Simulation summary

RbSc(SO4)2 (C2/m); r²SCAN; volumetric mass density 2.85 g/cc; signed distance to the hull of all other phases (positive above) -22 meV per atom; cohesive energy (E_coh) 5.00 eV/atom
monoclinic Ce2O6ScY (P21/c); r²SCAN; magnetic moment per atom 0.2 μB/atom